Simulation summary

With PET-OMat-S (machine-learned potential), we obtain for TiNb$_{2}$CN$_{2}$ in #139 a unit-cell volume of 130.7 Å³ and a number of formula units Z of 2.
Calculations on Cd$_{2}$Eu$_{2}$As$_{3}$ in #12 with r2SCAN+rVV10 yield a unit-cell volume of 693.0 Å³, a number of formula units Z of 4 and a volume per atom of 24.75 Å³.
With r2SCAN, we obtain for SnAgCu$_{2}$ in #225 a cell volume of 250.2 Å³, a number of atoms in the cell of 16 and a volume per atom of 15.64 Å³.
Calculations on Al$_{5}$PAs$_{4}$ in #82 with PBEsol yield a volume of the conventional unit cell of 446.7 Å³ and a number of formula units Z of 2.
With r2SCAN, we obtain for Ba2MgS2Br2 in I4/mmm a conventional cell volume (Z = 2) of 411.0 Å³ and a volume per atom of 29.36 Å³.
Calculations on Pb$_{3}$Si$_{4}$Ge in #6 with PBEsol yield a unit cell volume (Z = 1) of 215.6 Å³.
Calculations on Nb3Mo3NiAl in Pmm2 with PBEsol yield a cell volume (Z = 1) of 123.4 Å³.
With r2SCAN+rVV10, we obtain for MoHf$_{2}$O$_{6}$ in #2 a conventional cell volume of 99.36 Å³ and a number of formula units Z of 1.
Calculations on AgCo$_{6}$Sc$_{12}$ in #204 with r2SCAN yield a volume of the unit cell of 718.2 Å³ and a number of atoms in the cell of 38.
With HSE06, we obtain for Ba4AsP11 in P1 a unit cell volume of 408.7 Å³, a number of formula units Z of 1 and a volume per atom of 25.55 Å³.
With PBE, we obtain for alpha-P$_{4}$S$_{3}$ a unit cell volume of 1935 Å³ and a number of atoms in the cell of 56.
Calculations on Sn$_{5}$MgSe$_{6}$ in #12 with SOGGA yield a conventional cell volume (24 atoms) of 603.7 Å³.
With r2SCAN+rVV10, we obtain for BaTa3Se6 in P-62m a cell volume V (20 atoms) of 513.4 Å³.
Calculations on AlTlTe$_{2}$ in #140 with HSEsol yield a volume of the conventional unit cell of 481.0 Å³ and a number of atoms in the cell of 16.
With MACE-MPA-0 (machine-learned potential), we obtain for TaVO$_{4}$ in #65 a unit cell volume of 138.6 Å³ and a number of atoms in the cell of 12.
With r2SCAN+rVV10, we obtain for EuCs$_{2}$I$_{2}$Cl$_{2}$ in #139 a volume of the conventional unit cell (Z = 2) of 594.0 Å³.
With r2SCAN, we obtain for InSc in #63 a unit-cell volume (16 atoms) of 371.0 Å³.
Calculations on Cd$_{2}$AsI in #160 with PBEsol yield a volume of the conventional unit cell (hexagonal axes, Z = 3) of 391.8 Å³ and a volume per atom of 32.65 Å³.
With PBEsol, we obtain for PdIrSi$_{2}$ in #26 a conventional cell volume (8 atoms) of 114.8 Å³.
Calculations on FeScO$_{3}$ in #161 with PBEsol yield a volume of the conventional unit cell (hexagonal axes) of 293.3 Å³ and a number of atoms in the cell of 30.
Calculations on Mn3Pt in P63/mmc with r2SCAN+rVV10 (remark: doubtful: a missing or small moment may come from starting with too little spin, or none) yield a unit cell volume of 92.34 Å³ and a number of atoms in the cell of 8.
Calculations on orthorhombic BeSiN$_{2}$ with PBEsol yield a cell volume of 133.4 Å³ and a number of formula units Z of 4.
Calculations on BiTlI$_{4}$ in #15 with r2SCAN+rVV10 yield a unit cell volume of 1060 Å³ and a number of formula units Z of 4.
With r2SCAN, we obtain for La$_{3}$Ca$_{13}$O$_{14}$ in #99 a unit cell volume (30 atoms) of 467.7 Å³.
With LDA, we obtain for cubic Rb$_{2}$GeF$_{6}$ in #225 a cell volume of 564.7 Å³ and a number of atoms in the cell of 36.
With LAK, we obtain for rocksalt CrN in #225 (remark: not the ground state) a volume of the unit cell of 76.09 Å³ and a number of atoms in the cell of 8.
With PET-OMat-S (machine-learned potential), we obtain for HgMgSe$_{2}$ in #115 a volume of the conventional unit cell of 230.7 Å³, a number of formula units Z of 2 and a volume per atom of 28.83 Å³.
With PBEsol, we obtain for NiAuF$_{6}$ in #147 a unit-cell volume of 310.1 Å³ and a number of formula units Z of 3.
With PBEsol, we obtain for low-temperature 4H-MnSrO$_{3}$ a unit cell volume of 452.8 Å³ and a number of atoms in the cell of 40.
Calculations on Sn$_{6}$AuCo in #148 with HISS yield a unit cell volume (hexagonal axes, Z = 3) of 564.8 Å³.
Calculations on SnHgHf$_{2}$B$_{3}$ in #164 with r2SCAN yield a conventional cell volume (14 atoms) of 212.8 Å³.
Calculations on SnPtSc$_{2}$ in #11 with PET-MAD-S 1.6 (machine-learned potential) yield a cell volume V of 166.2 Å³ and a number of formula units Z of 2.